Computed values

compound, symmetry, functional, result
ordered Mg0.5Zn0.5O, "R-3m, No. 166", PBEsol, unit cell volume (hexagonal axes) 114.4 Å³; number of atoms in the cell 12
Ce5Cm3N8, "R-3m, No. 166", r²SCAN, conventional cell volume (hexagonal axes) 779.0 Å³; number of atoms in the cell 48
PbSi5, "Imm2, No. 44", r²SCAN, cell volume (Z = 2) 272.7 Å³
TiAg2N2, "P-3m1, No. 164", r²SCAN+SOC, cell volume (5 atoms) 62.29 Å³
Co3LuB2, "P6/mmm, No. 191", BEEF-vdW, unit cell volume (Z = 1) 64.50 Å³
TaNb3Co8, R3m, PBEsol, unit cell volume (hexagonal axes) 440.0 Å³; number of formula units Z 3
HfAg4Te3S, "Cm, No. 8", HSE06, cell volume 524.0 Å³; number of atoms in the cell 18; volume per atom 29.11 Å³
CoMnAsF, "Pm, No. 6", r²SCAN+rVV10, conventional cell volume 1017 Å³; number of atoms in the cell 80
HfTi2Sb, Cmcm, r²SCAN, cell volume V 314.1 Å³; number of formula units Z 4; volume per atom 19.63 Å³
γ-phosphorus(V) nitride, -, PET-OMat-S (machine-learned potential), cell volume V (Z = 2) 154.7 Å³; volume per atom 9.670 Å³
Al2SiO, I-42d, BEEF-vdW, cell volume (16 atoms) 254.3 Å³; volume per atom 15.89 Å³
SrSnN2, I-42d, HSE06, volume of the conventional unit cell (Z = 4) 271.2 Å³